Calculated properties

compound	space group	system	theory	remark	result
ordered In0.5Al0.5P0.25As0.75	P-4m2, #115	under biaxial strain of +2% in the (110) plane, other dimensions fixed	HSE06	without LO-TO splitting	highest phonon wavenumber at q = 0 (without LO–TO splitting) 365 cm^-1
Zr4PTe4	C2/m, #12	-	r2SCAN+rVV10	-	closest Zr–P contact distance 2.48 angstrom; closest Zr–Te contact distance 2.90 angstrom
Ag3ZnAl6	P-3m1, #164	-	PET-OMAD-S (machine-learned potential)	-	atomic volume 16.0 Å^3/atom
CaBi2O4	Imma	electrons	HSE06 with spin–orbit coupling	-	Seebeck coefficient (1e+18 cm⁻³ doping, 900 K) -706 uV/K; Seebeck coefficient (1e+19 cm⁻³ doping, 900 K) -508 uV/K; Seebeck coefficient (1e+20 cm⁻³ doping, 900 K) -312 uV/K; Seebeck coefficient (1e+21 cm⁻³ doping, 900 K) -128 uV/K
Sc2Ru2C3	C2/m, #12	-	r²SCAN	-	Drude plasma energy ħΩ_p 3.54 eV; √⟨v_F²⟩ 3.69 ×10⁵ m/s; λ × ρ_0 16.1 ×10⁻¹⁶ Ω m²; minimum plasma frequency 2.75 eV; maximum plasma energy ħω_p 3.89 eV; resistivity–mean free path product along the best axis 13.0 ×10⁻¹⁶ Ω m²
HfMn4P2	P42/mnm, #136	-	r²SCAN	-	Bader volume averaged over Hf sites 13.4 Å³; Bader volume averaged over Mn sites 10.9 Å³; Bader volume averaged over P sites 16.6 Å³
SnTa3S6	P6322	-	r2SCAN+rVV10	-	total magnetic moment per atom 0.00 μ_B/atom
Ca3NiAu	C2/m, #12	-	r²SCAN	-	ε_2 at 3 eV excluding the intraband (Drude) term 5.0; ε_2 at 5 eV excluding the intraband (Drude) term 3.9
Ag3Zn7Al	P3m1, #156	-	r²SCAN	-	lightness (L*) 92; CIELAB a* 0.00; b* coordinate in CIELAB colour space -1; colour coordinate C* (CIELAB) 1
SrHClF2	P21/m, #11	-	r²SCAN	-	splitting of the top two valence bands 0.00 eV
Mo2AlC MAX phase	P63/mmc, #194	-	r²SCAN	-	closest Mo–C contact distance 2.11 angstrom; closest Mo–Al contact distance 2.77 angstrom
MgCd2Zn3S6	P3m1, #156	As dopant on a S site (site 3 of 6), sublattice concentration 1/24	r2SCAN+D4	doubtful: the moment doesn't fit the electron count, so bands are partly filled on this k-mesh	cell spin magnetic moment 0.778 μ_B; largest local magnetic moment (spin contribution) 0.251 μ_B